Calculated properties

Q: What does Boltzmann equation in r2SCAN give for BaMnTeO6 (P312) (remark: without scattering by spins)?
A: The lattice thermal conductivity anisotropy ratio κ_max/κ_min at 300 K (BTE, r2SCAN) is 1.97, the lattice thermal conductivity along the least conductive direction at 300 K (BTE, r2SCAN) is 4.98 W/mK and the lattice thermal conductivity (κxx + κyy + κzz)/3 at 300 K in r2SCAN is 8.2 W/mK.

Task: estimate the Boltzmann equation in r2SCAN result for Ba3Co2O9 (R-3c) (remark: without scattering by spins).
Answer: lattice thermal conductivity anisotropy ratio κ_max/κ_min at 300 K (BTE, r2SCAN) 1.39, lattice thermal conductivity along the least conductive direction at 300 K (BTE, r2SCAN) 2.12 W/mK and lattice thermal conductivity (κxx + κyy + κzz)/3 at 300 K in r2SCAN 2.67 W/mK

Task: estimate the Boltzmann equation in r2SCAN result for Gd3FeO6 (Cmc2_1) (remark: without scattering by spins).
Answer: lattice thermal conductivity anisotropy ratio κ_max/κ_min at 300 K (BTE, r2SCAN) 1.60, lattice thermal conductivity along the least conductive direction at 300 K (BTE, r2SCAN) 3.73 W/mK and lattice thermal conductivity (κxx + κyy + κzz)/3 at 300 K in r2SCAN 4.68 W/mK

Q: What does Boltzmann equation in r2SCAN give for YWB4 (P6/mmm) (remark: without scattering by electrons; metallic, and in good metals electrons carry most of the heat; the lattice part leaves out scattering by electrons, so may be too high)?
A: The lattice thermal conductivity anisotropy ratio κ_max/κ_min at 300 K (BTE, r2SCAN) is 3.00, the lattice thermal conductivity along the least conductive direction at 300 K (BTE, r2SCAN) is 15.82 W/mK and the lattice thermal conductivity (κxx + κyy + κzz)/3 at 300 K in r2SCAN is 36.9 W/mK.